DFT results

* orthorhombic Ti11Co4Pd9 (space group Cmmm, No. 65): r2SCAN unit cell volume 700.8 Å³, number of atoms in the cell 48, volume per atom 14.60 Å³
* orthorhombic Ru3Pt5 (space group Cmmm, No. 65): r2SCAN unit cell volume (16 atoms) 234.2 Å³
* Sc2LiAgTe4 (space group Ima2): r2SCAN unit cell volume (Z = 4) 860.3 Å³
* rhombohedral Pt2CuSn4 (space group R-3m, No. 166): r2SCAN+rVV10 unit cell volume (hexagonal axes, Z = 3) 432.6 Å³
* Ni3S2 (space group R32): PBE unit cell volume (hexagonal axes, 15 atoms) 202.4 Å³
* Ag2HgGeTe4 (space group I-4): r2SCAN+rVV10 unit cell volume (16 atoms) 507.0 Å³, volume per atom 31.69 Å³
* CsCl-type ruthenium monosilicide (space group Pm-3m, No. 221): LAK unit cell volume (Z = 1) 25.15 Å³, volume per atom 12.58 Å³
* Zr5TiN2 (space group Pmn21): r2SCAN unit cell volume 554.2 Å³, number of formula units Z 4, volume per atom 17.32 Å³
* VTcB2 (space group Imma): r2SCAN unit cell volume 149.6 Å³, number of formula units Z 4
* indium nitride (InN): r2SCAN+D3(BJ) unit cell volume 61.69 Å³, number of atoms in the cell 4, volume per atom 15.42 Å³
* tetragonal NbMo4Pt2Rh (space group P-4m2, No. 115): r2SCAN unit cell volume 125.4 Å³, number of formula units Z 1
* MgZn11Mo12O48 (space group C2): r2SCANh unit cell volume 1560 Å³, number of atoms in the cell 144, volume per atom 10.83 Å³